r2SCAN predicts that CdPtY2 (Fm-3m) has a volume of the unit cell (16 atoms) of 370.3 Å³ and a volume per atom of 23.15 Å³.
MACE-MPA-0 (machine-learned potential) predicts that CsCl-type CdSr has a volume of the unit cell (2 atoms) of 67.89 Å³ and a volume per atom of 33.95 Å³.
SCAN+rVV10 gives Te2Zr (R-3m) a volume of the unit cell (hexagonal axes, Z = 3) of 289.0 Å³.
PBEsol gives HfNi8 (I4/mmm) a volume of the unit cell (18 atoms) of 203.5 Å³.
PBEsol predicts that C4KN4Nb (P422) has a volume of the unit cell (Z = 2) of 301.4 Å³.
r2SCAN predicts that Sc7As9 (Fm-3m) has a volume of the unit cell of 1320 Å³, a number of atoms in the cell of 64 and a volume per atom of 20.63 Å³.
PBE gives CuMn2Ni4Rh (I4/mmm) a volume of the unit cell (16 atoms) of 191.0 Å³.
PET-OMat-S (machine-learned potential) predicts that In6PAs5 (P3m1) has a volume of the unit cell (12 atoms) of 349.5 Å³ and a volume per atom of 29.12 Å³.
MS1 gives AgCsO2 (C2/c) a volume of the unit cell of 404.3 Å³, a number of formula units Z of 4 and a volume per atom of 25.27 Å³.
B3LYP+SOC predicts that CdO (R3m) has a volume of the unit cell (hexagonal axes) of 303.2 Å³ and a number of formula units Z of 9.
PET-OMat-S (machine-learned potential) gives BaLiSi (P63/mmc) (remark: doubtful: it relaxed to a cell whose proportions differ from the given one's by over 8%) a volume of the unit cell (Z = 2) of 171.9 Å³.
PBEsol predicts that Al2GaN4Sc (R3m) has a volume of the unit cell (hexagonal axes) of 223.0 Å³, a number of formula units Z of 3 and a volume per atom of 9.290 Å³.
PBEsol gives Al5AsBi2Sb2 (R3m) a volume of the unit cell (hexagonal axes, Z = 3) of 867.5 Å³ and a volume per atom of 28.92 Å³.
r2SCAN+rVV10 predicts that CsLaMnS3 (Cmcm) has a volume of the unit cell (24 atoms) of 715.7 Å³.
r2SCAN+SOC gives T′-phase CuLa2O4 a volume of the unit cell of 201.0 Å³ and a number of atoms in the cell of 14.
HISS predicts that Ag4Pd5 (I4/mmm) has a volume of the unit cell (Z = 2) of 289.0 Å³.
WC predicts that AlCoPtTi (F-43m) has a volume of the unit cell of 219.8 Å³ and a number of formula units Z of 4.
r2SCAN gives Ni4ZnZr (F-43m) a volume of the unit cell (Z = 4) of 301.7 Å³.
r2SCAN predicts that B11 CuTi has a volume of the unit cell (4 atoms) of 56.50 Å³.
HSE06 predicts that fluorite CaF2 has a volume of the unit cell (Z = 4) of 163.1 Å³.
EAM (force field) predicts that MoNi2 (P6/mmm) has a volume of the unit cell (Z = 1) of 39.42 Å³.
PET-OMat-S+D3(BJ) (machine-learned potential) gives HgS4Sb2 (C2/m) a volume of the unit cell (Z = 4) of 679.0 Å³ and a volume per atom of 24.25 Å³.
PBE gives S10SbTa3 (P4mm) a volume of the unit cell (Z = 1) of 543.0 Å³.
r2SCAN predicts that NiTc9 (Amm2) has a volume of the unit cell (Z = 2) of 276.4 Å³.